DFT results

[r2SCAN+U] Mn2CrO6 [P-31m]: net magnetic moment μ = 0.2 μB/atom
[r2SCAN+rVV10] AcO [P-3m1]: net magnetic moment μ = 0.0 μB/atom
[r2SCAN+rVV10] UMgCl6 [C2/m]: net magnetic moment μ = 0.2 μB/atom
[r2SCAN meta-GGA] IrLa3Ca [C2]: net magnetic moment μ = 0.1 μB/atom
[r2SCAN meta-GGA] TaN2 (tantalum dinitride) [Immm]: net magnetic moment μ = 0.0 μB/atom
[r2SCAN meta-GGA] VSr2O3 [C2/m] (remark: doubtful): net magnetic moment μ = 0.3 μB/atom
[r2SCAN meta-GGA] AgCu2Pd9 [P4/mmm]: net magnetic moment μ = 0.1 μB/atom
[r2SCAN+U] TiSc2MnO6 [P21/c]: net magnetic moment μ = 0.0 μB/atom
[r2SCAN meta-GGA] YCoZn [Amm2]: net magnetic moment μ = 0.0 μB/atom
[r2SCAN+rVV10] Mn(SCN)2·4H2O [P21/c]: net magnetic moment μ = 0.0 μB/atom
[HSE06+D3] zincblende cadmium telluride: net magnetic moment μ = 0.0 μB/atom
[r2SCAN meta-GGA] Sn3GaBa4 [Pmm2]: net magnetic moment μ = 0.1 μB/atom